{"formula": "monoclinic CdFO2Sb", "sg": "P2_1/m, #11", "case": "two-dimensional structure, 2 layers", "xc": "rVV10", "cleavage energy [J/m2]": 1.09}
{"formula": "NbRhSn half-Heusler", "xc": "PET-MAD-S 1.6+D3(BJ) (machine-learned potential)", "lowest optical phonon at the zone centre (negative if imaginary) [cm⁻¹]": 192.2, "mean lattice thermal conductivity at 300 K [W/(m K)]": 14.96, "mean lattice thermal conductivity at 300 K with a single isotope of each element [W/(m K)]": 15.25}
{"formula": "rhombohedral Bi2FeO6Sr", "sg": "R3, #146", "case": "+1% uniaxial strain along [0001]", "xc": "r2SCAN meta-GGA", "largest spin moment on one atom [μB]": 4.039, "energy relative to the unstrained cell [meV/atom]": 0.308, "uniaxial stress, positive in tension [GPa]": 0.843}
{"formula": "KH2PO3Se", "sg": "Cm", "case": "+1.2% shear strain between [100] and [010]", "xc": "r2SCAN meta-GGA", "energy relative to the unstrained cell [meV/atom]": 0.151, "shear stress [GPa]": 0.281}
{"formula": "rhombohedral F6InSc", "sg": "R-3, #148", "xc": "derived from DFT (r2SCAN)", "band gap of the r2SCAN run from which G0W0 starts [eV]": 6.91}
{"formula": "triclinic C28H20Cl2F10P2Pt", "sg": "P-1, #2", "xc": "r2SCAN+rVV10", "mean Bader basin volume (Pt) [Å³]": 24.3, "mean Bader basin volume (C) [Å³]": 10.4, "mean Bader basin volume (P) [Å³]": 9.7, "mean Bader basin volume (H) [Å³]": 6.5, "mean Bader basin volume (Cl) [Å³]": 30.6, "mean Bader basin volume (F) [Å³]": 14.5}
{"formula": "rhombohedral AlAs7GaIn5", "sg": "R3m, #160", "xc": "PET-MAD-S 1.6 (machine-learned potential)", "remark": "without LO-TO splitting", "highest zone-center phonon [cm-1]": 230}
{"formula": "orthorhombic BNa2O5U", "sg": "Cmcm, #63", "case": "(100) facet, top layer Na (out of NaO), then O (out of NaO) and UO3B, from the bulk band edges", "xc": "r2SCAN+U", "surface electron affinity [eV]": -0.02}
{"formula": "monoclinic Ba3O16PbS4", "sg": "Pm, #6", "xc": "r2SCAN shifted to the HSE06 gap + spin-orbit coupling", "refractive index at long wavelengths": 1.73, "electronic permittivity": 2.99, "refractive index at 589 nm": 1.75, "birefringence at long wavelengths": 0.021, "birefringence at 589 nm": 0.022, "Abbe number": 57}
{"formula": "orthorhombic ordered Sr0.5Ca0.5AgZnSi2", "sg": "C222, #21", "xc": "mBEEF", "volume [Å³/atom]": 19.2}
{"formula": "Zr(Se0.924O0.076)2", "sg": "P-3m1, #164", "case": "configurationally random alloy", "xc": "HSE06 hybrid DFT", "calculated band gap with spin-orbit coupling [eV]": 1.03, "least direct gap at the points calculated [eV]": 2.11, "calculated gap bowing [eV]": 3.11, "bowing with spin-orbit coupling [eV]": 3.26}
{"formula": "triclinic MgO20Se8Zn4", "sg": "P1, #1", "xc": "r2SCAN shifted to the HSE06 gap", "refractive index at 589 nm (at 38° from a)": 2.00, "refractive index at 589 nm (at 40° from c)": 2.04, "refractive index at 589 nm (at 49° from b)": 2.08}
{"formula": "hexagonal In2IrMg4Ni", "sg": "P-6m2, #187", "xc": "r2SCAN meta-GGA", "field gradient Vzz (Ni) [×10²¹ V/m²]": -0.48, "field gradient's asymmetry (Ni)": 0.00, "quadrupole coupling size (Ni) [MHz]": 1.87, "highest NQR line (Ni) [MHz]": 0.936}
{"formula": "orthorhombic O4PTl", "sg": "Cmcm, #63", "case": "hole-type charge carriers", "xc": "r2SCAN + spin-orbit coupling", "Seebeck coefficient at 300 K (doping 1e+18 per cm³) [μV/K]": 589, "Seebeck coefficient at 300 K (doping 1e+19 per cm³) [μV/K]": 393, "Seebeck coefficient at 300 K (doping 1e+20 per cm³) [μV/K]": 216, "Seebeck coefficient at 300 K (doping 1e+21 per cm³) [μV/K]": 94}
{"formula": "Ni54Ti27Zr19 glass (at.%)", "xc": "r2SCAN meta-GGA", "remark": "a learned potential made the glass", "harmonic heat capacity (500 K) [J/(g K)]": 0.393, "harmonic heat capacity (600 K) [J/(g K)]": 0.396}
{"formula": "tetragonal CeO8PaTi2", "sg": "I-4, #82", "xc": "r2SCAN meta-GGA", "formation energy [eV/atom]": -3.59}
{"formula": "LaYAuGa", "sg": "F-43m", "xc": "r2SCAN meta-GGA", "bulk modulus [GPa]": 71}
{"formula": "triclinic AsIn2PSe6Te2", "sg": "P1, #1", "xc": "DFT (PBEsol)", "volume [Å³/atom]": 29.2}
{"formula": "triclinic Cu3V2F12·12H2O", "sg": "P-1, #2", "xc": "r2SCAN+U", "bulk modulus [GPa]": 34}
{"formula": "tetragonal AlCrFe2", "sg": "P4/mmm, #123", "xc": "r2SCAN meta-GGA", "electrons per atom (filled shells, Fe 3d)": 6.8, "band centre from the Fermi level (filled shells, Fe 3d) [eV]": -2.63, "electrons per atom (filled shells, Cr 3d)": 5.2, "band centre from the Fermi level (filled shells, Cr 3d) [eV]": -2.13, "electrons per atom (filled shells, Al 3p)": 2.5, "band centre from the Fermi level (filled shells, Al 3p) [eV]": -3.89}
{"formula": "orthorhombic Ba5Mg", "sg": "Cmmm, #65", "xc": "r2SCAN meta-GGA", "volume [Å³/atom]": 55.6}
{"formula": "CrB", "sg": "Cmcm", "xc": "optB86b-vdW", "formation energy [eV/atom]": -0.52, "observed": "formation enthalpy = -0.3903 eV/atom (298 K)"}
{"formula": "rhombohedral Bi14S8Te13", "sg": "R-3, #148", "xc": "HSE06 hybrid DFT", "calculated layer band gap [eV]": 1.34}
{"formula": "hexagonal GePdTi", "sg": "P-62m, #189", "xc": "r2SCAN meta-GGA", "bulk modulus [GPa]": 163}